PBEsol predicts that InAlS3 in R3c has a lowest ω_opt(Γ) (< 0 if imaginary) of 85.28 cm⁻¹, a direction-averaged optical dielectric constant of 8.309, a directionally averaged linear coefficient of thermal expansion (CTE) at room temperature of 8.930 10⁻⁶/K, a Grüneisen parameter at room temperature of 1.217, a Cp(300 K) of 112.90 J/(mol K) and an entropy S at T = 298.15 K of 135.80 J/(mol K).
r²SCAN gives monoclinic AuYZn₃ in P2₁/m an energy above the convex hull of 39 meV per atom, an E_coh of 2.86 eV/atom, a D(EF) of 0.38 per eV per atom, a γ_band of 4.50 mJ/(mol K²), a ρ_calc of 8.95 g/cm3 and a heat of formation with spin-orbit effects included of -0.486 eV/atom.
r²SCAN predicts that hexagonal GaHfIr in P6̄2m has an energy above the convex hull of 0.0 meV per atom, an E_coh of 6.37 eV/atom, a D(EF) of 0.31 per eV per atom, a γ_band of 2.19 mJ/(mol K²), a ρ_calc of 14.64 g/cm3 and a heat of formation with spin-orbit effects included of -0.927 eV/atom.
r2SCAN+DMFT at 600 K with a fixed double counting gives tetragonal Co₄GdSn₆ in I4̄2m a smaller of the magnetic-ion shares of the valence and conduction band edge states in DMFT, taken as 0 when no gap exists or a wide band sets it of 0.00 % and an electronic heat capacity coefficient by DMFT of 22.9 mJ/(mol K²).
r2SCAN+rVV10 gives Cs3Pb2Br9 in P-3m1 an energy above the convex hull of 25 meV per atom, an E_coh of 2.92 eV/atom, a D(EF) of 0.09 per eV per atom, a γ_band of 2.8 mJ/(mol K²), a ρ_calc of 4.96 g/cm3 and a heat of formation with spin-orbit effects included of -1.325 eV/atom.
r2SCAN+rVV10 predicts that KHCO3 in P21/c has a Cv (T = 50 K) of 24.0 J/(mol K), a Cv (T = 100 K) of 51.0 J/(mol K), a Cv (T = 200 K) of 71.4 J/(mol K), a Cv (T = 298 K) of 85.2 J/(mol K), a Cv (T = 600 K) of 113.4 J/(mol K) and a Cv (T = 1000 K) of 130.8 J/(mol K).
r²SCAN gives YTeO4F in C2/m a 50 K vibrational entropy of 17.5 J/(mol K), a 100 K vibrational entropy of 52.5 J/(mol K), a 200 K vibrational entropy of 118.3 J/(mol K), a 298 K vibrational entropy of 168.7 J/(mol K), a 600 K vibrational entropy of 274.4 J/(mol K) and a 1000 K vibrational entropy of 359.1 J/(mol K).
PBEsol+DMFT at 600 K with a fixed double counting predicts that trigonal HNTi₂ in P3m1 has a smaller of the magnetic-ion shares of the valence and conduction band edge states in DMFT, taken as 0 when no gap exists or a wide band sets it of 0.00 % and an electronic heat capacity coefficient by DMFT of 3.00 mJ/(mol K²).
PBEsol+DMFT gives trigonal Se₃TeVZr in P3m1 a Sommerfeld parameter γ of 34.566 mJ/(mol K²).
r²SCAN gives tetragonal Ir₅TaTi₄ in P4/mmm an energy above the convex hull of 33 meV per atom, an E_coh of 7.11 eV/atom, a D(EF) of 0.75 per eV per atom, a γ_band of 17.6 mJ/(mol K²), a ρ_calc of 14.71 g/cm3 and a heat of formation with spin-orbit effects included of -0.874 eV/atom.
r²SCAN gives rhombohedral Ba₂Hf₇O₁₆ in R3̄ a Cv (T = 50 K) of 85 J/(mol K), a Cv (T = 100 K) of 212 J/(mol K), a Cv (T = 200 K) of 395 J/(mol K), a Cv (T = 298 K) of 488 J/(mol K), a Cv (T = 600 K) of 582 J/(mol K) and a Cv (T = 1000 K) of 608 J/(mol K).
PBEsol+DMFT predicts that tetragonal Ga₅IrNb in P4/mmm has a Sommerfeld parameter γ of 8.155 mJ/(mol K²).
r²SCAN predicts that CrB-type RuTh has an energy above the convex hull of 0.0 meV per atom, an E_coh of 6.66 eV/atom, a D(EF) of 0.60 per eV per atom, a γ_band of 2.84 mJ/(mol K²), a ρ_calc of 12.4 g/cm3 and a heat of formation with spin-orbit effects included of -0.557 eV/atom. Measurements on RuTh (Cmcm) find a formation enthalpy of -121.8 kJ/mol (orthorhombic, 298 K).
r2SCAN+rVV10 predicts that trigonal At₂CLu₂ in P3̄m1 has a 50 K vibrational entropy of 37.0 J/(mol K), a 100 K vibrational entropy of 89.5 J/(mol K), a 200 K vibrational entropy of 159.0 J/(mol K), a 298 K vibrational entropy of 204.5 J/(mol K), a 600 K vibrational entropy of 288.5 J/(mol K) and a 1000 K vibrational entropy of 351.5 J/(mol K).
r2SCAN+rVV10 gives SiBOx glass (Si:B = 61:39) (remark: a learned potential made the glass) a vibrational contribution to the entropy at room temperature of 1.68 k_B per atom and an E_ZPE of 114 meV per atom.
r2SCAN+rVV10 gives Ge–Se–S glass (8 at.% Ge, 36 at.% Se and 56 at.% S) (remark: a learned potential made the glass) a vibrational contribution to the entropy at room temperature of 4.40 k_B per atom and an E_ZPE of 36.1 meV per atom.
PBEsol predicts that orthorhombic IrPtSi₂Zr₂ in Pmn2₁ has a lowest ω_opt(Γ) (< 0 if imaginary) of 89.30 cm⁻¹, a directionally averaged linear coefficient of thermal expansion (CTE) at room temperature of 7.315 10⁻⁶/K, a Grüneisen parameter at room temperature of 1.934, a Cp(300 K) of 138.72 J/(mol K) and an entropy S at T = 298.15 K of 175.08 J/(mol K).
r²SCAN gives monoclinic Al₂Ni₄Y₃ in C2/m an energy above the convex hull of 0.0 meV per atom, an E_coh of 4.78 eV/atom, a D(EF) of 0.59 per eV per atom, a γ_band of 12.60 mJ/(mol K²) and a ρ_calc of 5.72 g/cm3.
r²SCAN gives trigonal C₂Cs₂Pd in P3̄m1 a 50 K vibrational entropy of 50.5 J/(mol K), a 100 K vibrational entropy of 97.0 J/(mol K), a 200 K vibrational entropy of 157.5 J/(mol K), a 298 K vibrational entropy of 198.0 J/(mol K), a 600 K vibrational entropy of 276.0 J/(mol K) and a 1000 K vibrational entropy of 336.0 J/(mol K).
r2SCAN+rVV10 predicts that monoclinic CuFeNiTe₃ in P2₁/m has an energy above the convex hull of 43 meV per atom, an E_coh of 3.71 eV/atom, a D(EF) of 0.49 per eV per atom, a γ_band of 6.90 mJ/(mol K²), a ρ_calc of 6.99 g/cm3 and a heat of formation with spin-orbit effects included of -0.122 eV/atom.
PBEsol+DMFT predicts that trigonal Hf₂S₂Se₄V in P3m1 has a Sommerfeld parameter γ of 50.382 mJ/(mol K²).
r²SCAN predicts that monoclinic Cu₄La₃Pt₂ in C2/m has an energy above the convex hull of 37 meV per atom, an E_coh of 4.92 eV/atom, a D(EF) of 0.69 per eV per atom, a γ_band of 14.58 mJ/(mol K²), a ρ_calc of 9.22 g/cm3 and a heat of formation with spin-orbit effects included of -0.599 eV/atom.
r²SCAN predicts that tetragonal B₄Rh₄Y in P4₂/nmc has a 50 K vibrational entropy of 15.3 J/(mol K), a 100 K vibrational entropy of 60.3 J/(mol K), a 200 K vibrational entropy of 146.7 J/(mol K), a 298 K vibrational entropy of 215.1 J/(mol K), a 600 K vibrational entropy of 356.4 J/(mol K) and a 1000 K vibrational entropy of 467.1 J/(mol K).
r²SCAN predicts that rhombohedral Ag₄Ga₂MgSr in R3̄m has an energy above the convex hull of 126 meV per atom, an E_coh of 2.75 eV/atom, a D(EF) of 0.36 per eV per atom, a γ_band of 6.88 mJ/(mol K²) and a ρ_calc of 6.90 g/cm3.
r²SCAN predicts that tetragonal Ag₇Cu₂ in I4/mmm has an energy above the convex hull of 35 meV per atom, an E_coh of 3.06 eV/atom, a D(EF) of 0.27 per eV per atom, a γ_band of 5.67 mJ/(mol K²) and a ρ_calc of 10.18 g/cm3.
PBEsol+DMFT gives TiPt2 in Immm a Sommerfeld parameter γ of 5.055 mJ/(mol K²).
r²SCAN gives Sc2Ni6B in R-3m an energy above the convex hull of 0.0 meV per atom, an E_coh of 5.17 eV/atom, a D(EF) of 0.50 per eV per atom, a γ_band of 10.62 mJ/(mol K²) and a ρ_calc of 7.10 g/cm3.
PBEsol+DMFT gives monoclinic Au₁₀NbTa in C2/m a Sommerfeld parameter γ of 32.96 mJ/(mol K²).
r²SCAN predicts that orthorhombic AuGa₃La₂ in Pmm2 has an energy above the convex hull of 51 meV per atom, an E_coh of 4.11 eV/atom, a D(EF) of 0.65 per eV per atom, a γ_band of 9.18 mJ/(mol K²), a ρ_calc of 7.81 g/cm3 and a heat of formation with spin-orbit effects included of -0.827 eV/atom.
r²SCAN gives Sc5Au2Ga2 in Cmce an energy above the convex hull of 30 meV per atom, an E_coh of 4.34 eV/atom, a D(EF) of 0.59 per eV per atom, a γ_band of 12.51 mJ/(mol K²), a ρ_calc of 6.81 g/cm3 and a heat of formation with spin-orbit effects included of -0.729 eV/atom.
r²SCAN predicts that tetragonal Pt₄SSe₃ in I4̄2m has a directionally averaged linear coefficient of thermal expansion (CTE) at room temperature of 4.008 10⁻⁶/K, a Grüneisen parameter at room temperature of 0.761, a Cp(300 K) of 184.32 J/(mol K) and an entropy S at T = 298.15 K of 265.68 J/(mol K).
PBEsol+DMFT gives Ta2Nb in I4/mmm a Sommerfeld parameter γ of 9.795 mJ/(mol K²).